r²SCAN gives Fe₂O₃ (Cm) a unit cell volume of 439.2 Å³, a number of atoms in the cell of 40 and a volume per atom of 10.98 Å³.
revPBE predicts that Sn3GeO8 (Cmmm) has a unit cell volume (24 atoms) of 287.4 Å³.
PBE predicts that VB₂ (P6₃/mmc) has a unit cell volume (12 atoms) of 100.5 Å³.
PBE gives ZrTe (P-6m2) a unit cell volume (2 atoms) of 48.50 Å³.
PET-MAD-S 1.6+D3(BJ) (machine-learned potential) gives InGa₂P₃ (C222) a unit cell volume (Z = 4) of 519.4 Å³ and a volume per atom of 21.64 Å³.
PBEsol predicts that Na₂CdSiSe₄ (I4̄) has a unit cell volume (Z = 2) of 436.9 Å³ and a volume per atom of 27.31 Å³.
r²SCAN gives ZnNi2In (P63/mmc) a unit cell volume of 112.6 Å³ and a number of formula units Z of 2.
HSEsol gives Bi₂Cu₄Te₃Se₂ (R3̄m) a unit cell volume (hexagonal axes) of 793.3 Å³ and a number of formula units Z of 3.
SevenNet-0 (machine-learned potential) gives K₂PbGeO₄ (C2) a unit cell volume of 300.6 Å³ and a number of atoms in the cell of 16.
PBE gives Ag2Te (P212121) a unit cell volume (Z = 4) of 284.9 Å³.
PET-OMat-S (machine-learned potential) predicts that MnIn₄ (Im3̄m) has a unit cell volume (10 atoms) of 237.1 Å³.
r2SCAN+rVV10 gives AlAs (P6₃mc) a unit cell volume of 181.8 Å³ and a number of formula units Z of 4.
SOGGA gives Ag₄Ni (C2/m) a unit cell volume of 151.9 Å³ and a number of atoms in the cell of 10.
r2SCAN+D3(BJ) predicts that TiRh₄Zn₂Mg (P4/mmm) has a unit cell volume of 108.9 Å³ and a number of atoms in the cell of 8.
r2SCAN+rVV10 gives K2MnAuS4 (Fddd) a unit cell volume of 1586 Å³ and a number of atoms in the cell of 64.
r²SCAN gives HfPd (Pm3̄m) a unit cell volume of 36.24 Å³ and a number of formula units Z of 1.
r²SCAN gives Ta₂V₆Pd (Immm) a unit cell volume (Z = 2) of 259.9 Å³.
r²SCAN predicts that C49 ZrSi₂ has a unit cell volume (Z = 4) of 201.0 Å³.
HSE03 predicts that Lu₃Rh₂Pt (P4/mmm) has a unit cell volume of 115.1 Å³, a number of atoms in the cell of 6 and a volume per atom of 19.19 Å³.
PET-MAD-S 1.6 (machine-learned potential) predicts that NiTi2 (Fm-3m) has a unit cell volume (Z = 4) of 195.3 Å³.
r²SCAN gives Pb₃Te₄ (C2/m) a unit cell volume of 511.6 Å³ and a number of formula units Z of 2.
r²SCAN predicts that Li₂ZnB₂O₅ (P1) has a unit cell volume (10 atoms) of 97.00 Å³.
PET-OMAD-S (machine-learned potential) gives ordered Hf₀.₂₅Ti₀.₇₅Si (Pmmm) a unit cell volume of 119.4 Å³ and a number of atoms in the cell of 8.
r2SCAN+U gives HgMnF6 (R-3) a unit cell volume (hexagonal axes, Z = 3) of 318.7 Å³.
HISS predicts that Li₃RhO₄ (Cmmm) (remark: not the ground state) has a unit cell volume of 138.1 Å³, a number of formula units Z of 2 and a volume per atom of 8.633 Å³.
PBEsol predicts that Cs₂HgCl (Cmcm) has a unit cell volume of 723.5 Å³ and a number of formula units Z of 4.
HSE06 predicts that In4C2SSe (I-4) has a unit cell volume (16 atoms) of 340.4 Å³ and a volume per atom of 21.27 Å³.
r²SCAN gives Hg₃Pd₂Ir₃Te₆ (Cmcm) a unit cell volume of 1354 Å³ and a number of formula units Z of 4.
PBEsol gives MgHgIn₂F₁₀ (P1̄) a unit cell volume of 203.3 Å³, a number of formula units Z of 1 and a volume per atom of 14.52 Å³.
PBE predicts that CrW₂NbC₄ (Pmm2) has a unit cell volume of 82.48 Å³, a number of atoms in the cell of 8 and a volume per atom of 10.31 Å³.
HSE06 gives NiPtSi₄ (P2₁2₁2) a unit cell volume (Z = 2) of 175.8 Å³.
r²SCAN gives SrBiO2Br (Cmcm) a unit cell volume of 425.4 Å³, a number of atoms in the cell of 20 and a volume per atom of 21.27 Å³.